{"formula": "Pb2HfZrO6", "sg": "Pmm2", "xc": "MACE-MPA-0 (machine-learned potential)", "unit cell volume (10 atoms) [Å³]": 148.8}
{"formula": "Sr2ZrTiO6", "sg": "Pm", "xc": "DFT-PBEsol", "unit cell volume [Å³]": 172.1, "number of formula units Z": 1}
{"formula": "SnGeSi10", "sg": "P3m1", "xc": "DFT-r2SCAN", "unit cell volume [Å³]": 256.6, "number of atoms in the cell": 12, "volume per atom [Å³]": 21.39}
{"formula": "CaVO2", "sg": "R-3m", "xc": "DFT-r2SCAN", "unit cell volume (hexagonal axes) [Å³]": 137.5, "number of atoms in the cell": 12, "volume per atom [Å³]": 11.46}
{"formula": "C13H9NO5", "sg": "P-1", "xc": "r2SCAN+rVV10", "unit cell volume [Å³]": 542.6, "number of atoms in the cell": 56}
{"formula": "HfTiB4", "sg": "I-4m2", "xc": "DFT-r2SCAN", "unit cell volume [Å³]": 110.3, "number of atoms in the cell": 12}
{"formula": "Ti3Ru2Cu", "sg": "P4/mmm", "xc": "DFT-PBEsol", "unit cell volume [Å³]": 84.49, "number of atoms in the cell": 6, "volume per atom [Å³]": 14.08}
{"formula": "tetragonal Ru2Ge3", "xc": "DFT-r2SCAN", "unit cell volume (20 atoms) [Å³]": 305.6}